| compound | space group | system | method | remark | result | lab value |
|---|---|---|---|---|---|---|
| In2SiO5 | Pnma | - | r2SCAN | - | computed energy band gap 2.85 eV | - |
| Mg2MnSe3 | Imm2 | - | r2SCAN+rVV10 | - | minimum Mn–Se interatomic distance 2.53 angstrom; minimum Mg–Se interatomic distance 2.56 angstrom | - |
| Cu2ZnGeSe2S2 | Pmn21 | holes | r2SCAN+SOC | The undoped crystal's own electrons and holes change the coefficient by 10 μV/K or more up to 10¹⁸ per cm³ at 600 K and up to 10¹⁹ at 900 K, and the second set's often at heavier doping and lower temperature too. Those values, of which some even have their sign reversed, hang on the gap, and on giving electrons and holes the same relaxation time. r2SCAN usually makes a gap too narrow. HSE06 gives these bands a gap of 1.45 eV | 300 K Seebeck coefficient when doped to 1e+18 carriers per cubic centimeter 468 uV/K; 300 K Seebeck coefficient when doped to 1e+19 carriers per cubic centimeter 275 uV/K; 300 K Seebeck coefficient when doped to 1e+20 carriers per cubic centimeter 114 uV/K; 300 K Seebeck coefficient when doped to 1e+21 carriers per cubic centimeter 55 uV/K | - |
| HgZnS2 | Pna21 | (100) surface, 10.2 Å film | HSE06 | - | computed smallest direct gap 2.136 eV | - |
| MoTlOF2 | P4/mmm | Pmmm order | r2SCAN | - | DOS near EF (about ±0.4 eV) 0.517 states/eV per atom | - |
| Rb3Tl2Br9 | P-3m1 | - | r2SCAN+rVV10 | - | mean Bader effective charge QB of Rb 0.88 e; mean Bader effective charge QB of Tl 1.12 e; mean Bader effective charge QB of Br -0.54 e | - |
| Rb4AuICl2 | P2/m | - | r2SCAN | - | fixed-lattice el-ph contribution to dE_g/dT at 300 K -1.65 meV/K; constant-volume zero-point band-gap renormalisation -227 meV; vibrational correction to the static bandgap at 300 K without lattice expansion -622 meV | - |
| V3Cr4Si | Pmmm | - | MACE-MPA-0 (machine-learned potential) | - | Hill shear modulus 93.86 GPa; isotropic Young's modulus in the Voigt–Reuss–Hill (VRH) scheme 246.7 GPa; Voigt-Reuss-Hill Poisson ratio ν_VRH 0.314; vL (polycrystal) 7.261 km s⁻¹; transverse wave speed cT in a polycrystalline solid 3.779 km s⁻¹; Debye characteristic temperature from elastic data 545.7 K | - |
| La7TcBr12 | R-3 | - | r2SCAN+rVV10 | - | main component Vzz of the EFG tensor at Tc 2.02 ×10²¹ V/m²; EFG asymmetry parameter η at the Tc site 0.11; Tc quadrupolar coupling constant CQ (absolute value) 6.30 MHz; frequency of the uppermost Tc NQR line 1.05 MHz | - |
| Sr1.5Ca1.5SiO | Pnma | random solid solution | r2SCAN+rVV10 | - | average volume per atom 22.9 Å3/atom | - |
| TaNbSe | P4/nmm | - | vdW-DF-cx | - | net magnetization 0.00 μB per atom | - |
| Heusler Ru2TiGa | - | - | r2SCAN | - | interband contribution to ε2 at 0.5 eV 47; interband contribution to ε2 at 0.75 eV 5.6; interband contribution to ε2 at 1 eV 19; interband contribution to ε2 at 1.25 eV 9.7; interband contribution to ε2 at 1.5 eV 8.9; interband contribution to ε2 at 2 eV 21 | - |
| CuMg5 | P4/mmm | - | SevenNet-0 (machine-learned potential) | without LO-TO splitting | maximum zone-center phonon frequency (no LO-TO splitting) 222 cm⁻¹ | - |
| KSrMnCl6 | C2/c | - | r2SCAN+U+rVV10 | - | μ_Mn 3.79 μ_B | - |
| Ho2O2(SO4) | C2/c | at 600 K | r2SCAN | - | force from third-order IFCs as % of that from second-order IFCs at classical thermal displacements 18; percentage of the inverse lifetime of heat-carrying phonons due to four-phonon collisions 16; percentage contribution of tunneling to thermal conductivity 21 | - |
| WCl6 | R-3 | - | optB88-vdW | - | lattice parameter a 6.075 angstrom; c 16.681 angstrom | a = 6.088, c = 16.68 Å (α) |
| SrVO(PO4) | C2/c | - | r2SCAN+U | - | T_ord (mean field) 424 K; Curie-Weiss temperature θCW 424 K; bandwidth of the spin-wave dispersion 229 meV | - |
| Y6Rh2N | P2_1/c | - | r2SCAN | - | electron count per formula unit in the interstitial region 0.43 | - |
| Rh3CuAl4 | Pmmm | neutral Al antisite on the Cu site (Al_{Cu}), 32-atom cell | HSE06 | - | DOS near EF (about ±0.4 eV) 0.237 states/eV per atom | - |
| monoclinic HfO2 | - | Mg replacing Hf adjacent to Mg replacing Hf (Mg_{Hf}–Mg_{Hf}) | r2SCAN | the host may rearrange around Mg_Hf–Mg_Hf(0); the host may rearrange around Mg_Hf–Mg_Hf(-1) | (0/-1) charge transition level above the VBM 0.33 eV | - |
| Ag3Ga3Sn | P6_3/mmc | - | r2SCAN | - | density of states at the Fermi level with spin-orbit coupling 0.42 per eV per atom | - |
| Na2TbScSe4 | P2/m | - | r2SCAN | - | density-of-states mass of conduction electrons 1.3 m₀; electron effective density of states (Nc) at 300 K 3.5e+19 per cm³; energy separation between the two lowest conduction bands 0.05 eV; hole effective mass mh* 0.68 m₀; DOS effective mass m*_DOS (holes) 1.2 m₀; hole effective density of states (Nv) at 300 K 3.5e+19 per cm³ | - |
| Ag4NiMnAl2O8 | P2/m | - | r2SCAN+U | - | ΔHf -1.70 eV per atom | - |
| BaCuP2 | P2/m | - | r2SCAN | - | CIE L* 62; CIELAB a* 3; CIELAB b* (+ yellow, − blue) -2; CIE 1976 a,b chroma 4 | - |